First-principles data

Formula	Symmetry	Functional	Reflectance at 450 nm [%]	Reflectance at 550 nm [%]	Reflectance at 633 nm [%]	Reflectance at 650 nm [%]
Zr5ZnSb2	I4/mcm	r2SCAN	40	43	53	55
Sc3Pd2Ge4	C2/m	r2SCAN	49	53	51	51
LaIr2Zn4	P4_2/mnm	r2SCAN	55	60	56	56
B19 MoIr	Pmma	r2SCAN	62	58	54	53
BaSrPd2P2	P-3m1	r2SCAN	44	36	50	51
Sc3CuGa3Ge2	P-62m	r2SCAN	54	52	56	55
In7GaBi4	C2/m	r2SCAN+rVV10	67	68	71	71
Sc3Ir2Ga	P4/mmm	r2SCAN	43	52	58	59
Mg2Pd2In	P4/mbm	r2SCAN	63	70	76	77
SrRhPdSi2	I-4m2	r2SCAN	32	46	54	56
Ti2Zn2GaAl	P-6m2	r2SCAN	40	42	46	47
Ca2Rh2CuSi3	Amm2	r2SCAN	50	51	55	56